* Tl2Pt3SnS6 in P-3m1: r2SCAN mean Bader charge (Tl) 0.64 e, mean Bader charge (Pt) 0.21 e, mean Bader charge (Sn) 1.60 e, mean Bader charge (S) -0.58 e
* Ra2MnO6H6 in P21/c, #14: r2SCAN+U mean Bader charge (Ra) 1.67 e, mean Bader charge (Mn) 1.55 e, mean Bader charge (O) -1.35 e, mean Bader charge (H) 0.54 e
* Bi2Pd4Zr3Sb2 in I-42m, #121: r2SCAN mean Bader charge (Zr) 1.68 e, mean Bader charge (Pd) -1.00 e, mean Bader charge (Bi) -0.30 e, mean Bader charge (Sb) -0.21 e
* Nb4MgSe8 in C2/m, #12: r2SCAN mean Bader charge (Mg) 1.68 e, mean Bader charge (Nb) 1.49 e, mean Bader charge (Se) -0.95 e
* Zn7AgY2 in P-4m2, #115: r2SCAN mean Bader charge (Y) 1.71 e, mean Bader charge (Ag) -0.64 e, mean Bader charge (Zn) -0.40 e
* Sn2Al3AgSc3 in P-62m, #189: r2SCAN mean Bader charge (Sc) 1.47 e, mean Bader charge (Ag) -2.39 e, mean Bader charge (Al) 0.77 e, mean Bader charge (Sn) -2.15 e
* Mn2Pd7Au2 in Imm2: r2SCAN mean Bader charge (Mn) 0.96 e, mean Bader charge (Pd) -0.21 e, mean Bader charge (Au) -0.23 e
* Rb2Li2GeO4 in P-1: r2SCAN mean Bader charge (Rb) 0.84 e, mean Bader charge (Li) 0.89 e, mean Bader charge (Ge) 2.34 e, mean Bader charge (O) -1.45 e
* CeKP4O12 in P21/c, #14: r2SCAN+U mean Bader charge (K) 0.88 e, mean Bader charge (Ce) 2.38 e, mean Bader charge (P) 3.88 e, mean Bader charge (O) -1.56 e
* Tl2CsSbO4 in Pmn21, #31: r2SCAN+rVV10 mean Bader charge (Cs) 0.85 e, mean Bader charge (Tl) 0.71 e, mean Bader charge (Sb) 2.74 e, mean Bader charge (O) -1.25 e
* Ir3RuLa2Si4 in P-4m2, #115: r2SCAN mean Bader charge (La) 1.62 e, mean Bader charge (Ru) -0.79 e, mean Bader charge (Ir) -1.82 e, mean Bader charge (Si) 0.75 e
* Sn2In2Ba3 in Immm, #71: r2SCAN mean Bader charge (Ba) 1.22 e, mean Bader charge (In) -0.55 e, mean Bader charge (Sn) -1.28 e
* In4AsSe3 in I4/mmm, #139: r2SCAN+rVV10 mean Bader charge (In) 0.89 e, mean Bader charge (As) -0.83 e, mean Bader charge (Se) -0.90 e
* CaS3O10 in P21/c: r2SCAN mean Bader charge (Ca) 1.74 e, mean Bader charge (S) 3.97 e, mean Bader charge (O) -1.37 e
* ZnEuSb2 in P4/nmm, #129: r2SCAN+rVV10 mean Bader charge (Eu) 1.31 e, mean Bader charge (Zn) 0.23 e, mean Bader charge (Sb) -0.77 e
* BiAgRb2F6 in P21/c, #14: r2SCAN mean Bader charge (Rb) 0.91 e, mean Bader charge (Ag) 0.79 e, mean Bader charge (Bi) 2.19 e, mean Bader charge (F) -0.80 e
* Zn2RuY in P21/m, #11: r2SCAN mean Bader charge (Y) 1.60 e, mean Bader charge (Ru) -1.14 e, mean Bader charge (Zn) -0.23 e
* SnPd2Si in P21/m, #11: r2SCAN mean Bader charge (Pd) -0.63 e, mean Bader charge (Sn) 0.53 e, mean Bader charge (Si) 0.72 e
* AuBa in Fm-3m, #225: r2SCAN mean Bader charge (Ba) 1.26 e, mean Bader charge (Au) -1.26 e
* HfMgAs2 in R-3m, #166: r2SCAN mean Bader charge (Mg) 1.67 e, mean Bader charge (Hf) 1.89 e, mean Bader charge (As) -1.78 e
* Ba4SiSb4 in P42/nmc: r2SCAN+rVV10 mean Bader charge (Ba) 1.31 e, mean Bader charge (Si) -0.03 e, mean Bader charge (Sb) -1.30 e
* SrSeS2 in C2/c: r2SCAN+rVV10 mean Bader charge (Sr) 1.55 e, mean Bader charge (Se) 0.13 e, mean Bader charge (S) -0.84 e
* Pt2IrCoLa6 in R3, #146: r2SCAN mean Bader charge (La) 1.24 e, mean Bader charge (Co) -1.60 e, mean Bader charge (Ir) -1.99 e, mean Bader charge (Pt) -1.92 e
* RhNiSe4 in P2/m, #10: r2SCAN+rVV10 mean Bader charge (Ni) 0.48 e, mean Bader charge (Rh) 0.31 e, mean Bader charge (Se) -0.20 e
* Cu6Pd12Te in R-3, #148: r2SCAN mean Bader charge (Pd) -0.17 e, mean Bader charge (Cu) 0.26 e, mean Bader charge (Te) 0.46 e
* Y5ZrP6 in C2/m: r2SCAN mean Bader charge (Y) 1.83 e, mean Bader charge (Zr) 1.90 e, mean Bader charge (P) -1.84 e
* KPbBiCl6 in P-31c: r2SCAN+rVV10 mean Bader charge (K) 0.87 e, mean Bader charge (Pb) 1.35 e, mean Bader charge (Bi) 1.77 e, mean Bader charge (Cl) -0.66 e
* HfZr5Al3 in P63/mcm: r2SCAN mean Bader charge (Hf) 0.46 e, mean Bader charge (Zr) 0.66 e, mean Bader charge (Al) -1.26 e
* Zn3Ti in Pmmn, #59: r2SCAN mean Bader charge (Ti) 1.30 e, mean Bader charge (Zn) -0.43 e
* PtRhNi in Cm, #8: r2SCAN mean Bader charge (Ni) 0.38 e, mean Bader charge (Rh) 0.03 e, mean Bader charge (Pt) -0.42 e
* Zn2Ir4MgGe in P4/mmm, #123: r2SCAN mean Bader charge (Mg) 1.63 e, mean Bader charge (Ir) -0.89 e, mean Bader charge (Zn) 0.60 e, mean Bader charge (Ge) 0.73 e
* Ni2Rh2IrPt2 in C2/m: r2SCAN mean Bader charge (Ni) 0.34 e, mean Bader charge (Rh) 0.06 e, mean Bader charge (Ir) -0.22 e, mean Bader charge (Pt) -0.29 e